DFT-r2SCAN predicts that amorphous In18Ge10Se72 (remark: a learned potential made the glass) has a low-frequency dielectric constant of 14.668.

DFT-HSE06 predicts that NaTlIn$_{2}$Cl$_{4}$ (P2/m) has a calculated energy gap of 2.1 eV.

DFT-r2SCAN gives LaIrInGa$_{4}$ (P4/mmm) a lanthanum 5d occupation number per atom of 2.6, a lanthanum 5d band centre (filled states only, Fermi level at zero) of -2.74 eV, a lanthanum 4f occupation number per atom of 0.2, a lanthanum 4f band centre (filled states only, Fermi level at zero) of -1.45 eV, an iridium 5d occupation number per atom of 8.0 and an iridium 5d band centre (filled states only, Fermi level at zero) of -3.07 eV.

DFT-HSE06 gives NbV$_{3}$Au$_{4}$ (I4/mmm) a mean atomic volume of 17 Å^3/atom.

the Boltzmann equation for a metal (on r2SCAN's electron-phonon coupling, with PBEsol's spin-orbit correction) predicts that Y$_{3}$Te$_{2}$S$_{2}$ (C2/m) has an electron mean free path λ at room temperature (r2SCAN, with any SOC correction) of 8.7 nm, a phonon-limited electrical resistivity at room temperature (r2SCAN, including any spin-orbit correction) of 43.93 μΩ cm, a 300 K resistivity of 8-nm-wide square nanowires from r2SCAN, corrected for spin-orbit interaction where applicable of 51.4 μΩ cm, a Drude relaxation time at room temperature (r2SCAN, with any spin-orbit correction) of 13.6 fs, a ratio of the largest to the smallest principal resistivity of 2.26 and a ρ$_{el}$-ph (T = 300 K, lowest-resistivity direction) of 29.88 μΩ cm.

DFT-r2SCAN predicts that LaMg$_{5}$Ga$_{2}$ (Immm) has a mean atoms-in-molecules (AIM) basin volume for La of 27.4 Å^3, a mean atoms-in-molecules (AIM) basin volume for Mg of 11.6 Å^3 and a mean atoms-in-molecules (AIM) basin volume for Ga of 48.8 Å^3.

DFT-HSE06 predicts that the rhodium 3d5/2 core state in Sr$_{3}$YRhO$_{6}$ (R$\bar{3}$c) has an E$_{B}$ measured from E$_{VBM}$ of 306.40 eV.

DFT-r2SCAN gives Zr$_{2}$CO (R$\bar{3}$m) (+1% axial strain in the [0001] direction) a ρλ perpendicular to the c-axis of 9.632 10⁻¹⁶ Ω m², a ρλ along the c-axis of 29.23 10⁻¹⁶ Ω m², an elastic strain energy of 1.010 meV/atom and an axial stress under uniaxial loading (tensile positive) of 2.577 GPa.